Computed values

r2SCAN meta-GGA predicts that Cs2TaSbO6 (space group P21/m) has a magnetic moment of 0.00 μB/formula unit.
DFT-LDA gives RuH3 (space group R-3c) a magnetic moment per formula unit of 0.00 μB.
r2SCAN+rVV10 gives tetragonal K2MgZnH2F4 (space group I4/mmm, No. 139) a magnetic moment of 0.00 μB/formula unit.
r2SCAN meta-GGA gives cubic Sc4Mg3Fe (space group Im-3m, No. 229) a net moment per formula unit of 0.00 μB.